DFT results

crystal	symmetry	method	remark	ΔH_mix relative to Ca3SiO (Pm-3m) and Ca3CO (Pm-3m) [meV per atom]
C1 Ca6 O2 Si1	Fm-3m	GGA-PBEsol	doubtful: it includes the strain energy of another functional's geometry	15.19